First-principles data

1. Sc4In2GaN7 (I4mm, #107): PBEsol cell volume (Z = 2) 319.6 Å³